Computed values

Compound  Space group  Case  Theory  Remark  Result
MgZnSe2  Pna21  -  r²SCAN+rVV10  without LO-TO splitting  highest phonon wavenumber at q = 0 (without LO–TO splitting) 302 cm^-1
BaSrSi  Pnma  at 600 K  r2SCAN meta-GGA  -  frequency below which phonons contribute 50% of κL in 100 nm grains 34 cm^-1; frequency below which phonons contribute 90% of κL in 100 nm grains 95 cm^-1
CsYCdSe3  Cmcm  Ba(Cs) center, in the growth that favours it most  r²SCAN+rVV10 with HSE06 band edges  further charges may be stable  E_form (EF at midgap) 0.80 eV
Ti4SnC2Bi  P-6m2  -  r2SCAN meta-GGA  -  average imaginary part of the interband relative permittivity (800–2500 nm) 32
Cs3NaTe4(100)  Immm  8.6 Å film  r2SCAN meta-GGA  -  γ_surf 0.23 J/m2
AgNiInF6  P-31c  -  HSE06 hybrid DFT  -  calculated band gap 3.74 eV
LaCuOSe (lanthanum copper oxyselenide)  P4/nmm  -  DFT-LDA  -  average electron effective mass 0.35 m_e
MgCu2Ag  Pmmn  -  r2SCAN meta-GGA  -  elastic constant C44 30.1 GPa; elastic constant C55 14.3 GPa; elastic constant C66 28.2 GPa